{"formula": "orthorhombic Ti₂NbMn₂", "sg": "Cmcm", "xc": "r²SCAN", "net magnetic moment [μB/atom]": 0.05}
{"formula": "CsMn4O8", "sg": "Cm", "xc": "r²SCAN", "net magnetic moment [μB/atom]": 0.08}
{"formula": "BaMnWO6", "sg": "P312", "case": "-1% uniaxial strain along [11-20]", "xc": "HSEsol", "net magnetic moment [μB/atom]": 0.33}
{"formula": "LiBiO2", "sg": "Ibam", "xc": "r²SCAN+rVV10", "net magnetic moment [μB/atom]": 0.00}
{"formula": "orthorhombic MgPd₁₄Cu", "sg": "Amm2", "xc": "r²SCAN", "net magnetic moment [μB/atom]": 0.25}
{"formula": "rhombohedral NaTbSe₂", "sg": "R-3m", "xc": "EV93", "net magnetic moment [μB/atom]": 1.50}
{"formula": "triclinic Ca₁₆Sn₁₅AsO₄₈", "sg": "P-1", "xc": "r²SCAN", "net magnetic moment [μB/atom]": 0.00}
{"formula": "monoclinic SnGe", "sg": "P2₁/m", "xc": "r²SCAN", "net magnetic moment [μB/atom]": 0.00}
{"formula": "MgZnTe2", "sg": "I-42d", "xc": "r²SCAN+rVV10", "net magnetic moment [μB/atom]": 0.00}
{"formula": "orthorhombic HfV₂N", "sg": "Cmmm", "case": "on the lattice of HfTi2N", "xc": "GGA-PBEsol", "net magnetic moment [μB/atom]": 0.14}
{"formula": "LaCoSn3", "sg": "Cmmm", "xc": "r²SCAN", "net magnetic moment [μB/atom]": 0.18}
{"formula": "triclinic Cu₃Cr₄(PO₄)₆", "sg": "P-1", "xc": "r²SCAN+U", "net magnetic moment [μB/atom]": 0.00}
{"formula": "cubic Mn₄Fe₃Co₈Ge", "sg": "Pm-3m", "xc": "r²SCAN", "net magnetic moment [μB/atom]": 2.01}
{"formula": "monoclinic VSn₂I₆", "sg": "C2/m", "xc": "r²SCAN", "net magnetic moment [μB/atom]": 0.33}
{"formula": "trigonal Li₂CoO₂", "sg": "P-3m1", "xc": "r²SCAN+U", "net magnetic moment [μB/atom]": 0.00}
{"formula": "rhombohedral Ni₂Fe₃Nb(PO₄)₆", "sg": "R3", "xc": "r²SCAN+U", "net magnetic moment [μB/atom]": 0.03}
{"formula": "MnPd4Cu3Ni", "sg": "Fmm2", "xc": "HSE", "net magnetic moment [μB/atom]": 0.63}
{"formula": "V2NiRh", "sg": "P4/mmm", "xc": "r²SCAN", "net magnetic moment [μB/atom]": 0.00}
{"formula": "triclinic Tl₂ReTc₃O₁₆", "sg": "P1", "xc": "r²SCAN+rVV10", "net magnetic moment [μB/atom]": 0.00}
{"formula": "monoclinic AuPu(PO₄)₂", "sg": "C2/m", "xc": "r²SCAN", "net magnetic moment [μB/atom]": 0.25}
{"formula": "Rb2Np3Te6", "sg": "C2/m", "xc": "r²SCAN", "net magnetic moment [μB/atom]": 1.00}
{"formula": "tetragonal Co₄Pd₆Pt₄Be", "sg": "I4/mmm", "xc": "r²SCAN", "net magnetic moment [μB/atom]": 0.66}
{"formula": "orthorhombic Pd₅AuSn₂", "sg": "Pbam", "xc": "r²SCAN", "net magnetic moment [μB/atom]": 0.00}
{"formula": "chalcopyrite copper aluminum selenide", "xc": "HSE", "net magnetic moment [μB/atom]": 0.00}
{"formula": "monoclinic Bi₂FeF₈", "sg": "C2/m", "xc": "r²SCAN+U", "net magnetic moment [μB/atom]": 0.00}
{"formula": "rhombohedral SrCa₂Cu₂Si₂", "sg": "R-3m", "xc": "r²SCAN", "net magnetic moment [μB/atom]": 0.05}
{"formula": "Ir5Co4", "sg": "I4/mmm", "case": "(110) surface, 11.0 Å film", "xc": "GGA-PBEsol", "remark": "not the ground state", "net magnetic moment [μB/atom]": 0.49}
{"formula": "orthorhombic bismuth triselenide", "xc": "r²SCAN+rVV10", "net magnetic moment [μB/atom]": 0.00}
{"formula": "orthorhombic TiMnFePt", "sg": "Pmmm", "case": "+2.4% uniaxial strain along [001]", "xc": "AM05", "net magnetic moment [μB/atom]": 1.13}
{"formula": "CrV2CN2", "sg": "Fmmm", "case": "-1% biaxial strain in the (001) plane", "xc": "GGA-PBEsol", "net magnetic moment [μB/atom]": 0.00}
{"formula": "CsCl-type TmCd", "sg": "Pm-3m", "xc": "HSE", "net magnetic moment [μB/atom]": 0.81}
{"formula": "tetragonal Yb₅Ir₃", "sg": "P4/ncc", "xc": "r²SCAN", "net magnetic moment [μB/atom]": 0.00}